Simulation summary

crystal  space group  method  result
wurtzite InP  #186  GFN1-xTB (tight binding)  cell volume (Z = 2) 106.8 Å³
KAuSe2  P4/mbm  GGA-PBEsol  cell volume V (Z = 2) 216.9 Å³
Ba2GeSi3O10  #4  r²SCAN+rVV10  volume of the unit cell 484.8 Å³; number of atoms in the cell 32
TiGa2  #191  PET-OMat-S (machine-learned potential)  cell volume V 47.93 Å³; number of formula units Z 1
Cu3SbS4  #215  r2SCAN meta-GGA  unit-cell volume (8 atoms) 155.2 Å³
SrPdO3  #182  r2SCAN meta-GGA  unit-cell volume (10 atoms) 152.0 Å³
Hf2ZrCN2  #6  PET-OMat-S (machine-learned potential)  unit cell volume (12 atoms) 145.5 Å³
Pb3HgSnS5  #107  DFT-LDA  unit cell volume (20 atoms) 467.8 Å³; volume per atom 23.39 Å³
ZrMnSb  #129  N12  conventional cell volume (6 atoms) 107.5 Å³; volume per atom 17.91 Å³
GeHfO4  #113  GGA-PBE  unit cell volume 135.1 Å³; number of formula units Z 2
InAl7N8  #6  GGA-PBEsol  unit cell volume 176.2 Å³; number of formula units Z 1
K4Hf3TiS8  #166  GGA-PBEsol  unit cell volume (hexagonal axes) 1005 Å³; number of formula units Z 3